With Stillinger-Weber (force field), we obtain for orthorhombic CdHgSeTe [Pmc2_1, #26] a cell volume V of 246.1 Å³ and a number of atoms in the cell of 8.